r2SCAN with spin-orbit coupling, self-consistent run on Zr2MnFe3 in R-3m finished: self-consistent r2SCAN magnetocrystalline anisotropy constant K = 0.51 MJ/m³, E_MCA per magnetic atom (self-consistent r2SCAN+SOC) = 0.0726 meV
r2SCAN with spin-orbit coupling, self-consistent run on GaIr2Os2Mn7 in I-4m2 finished: self-consistent r2SCAN magnetocrystalline anisotropy constant K = 0.75 MJ/m³, E_MCA per magnetic atom (self-consistent r2SCAN+SOC) = 0.106 meV
r2SCAN with spin-orbit coupling, self-consistent run on CoMn2Po3 in P63/mcm finished: self-consistent r2SCAN magnetocrystalline anisotropy constant K = 12.40 MJ/m³, E_MCA per magnetic atom (self-consistent r2SCAN+SOC) = 3.834 meV